DFT results

r2SCAN+U gives CrFe3O6 (space group No. 146) a D_calc of 5.22 g/cm³ and a formation energy with respect to competing phases of 6 meV per atom.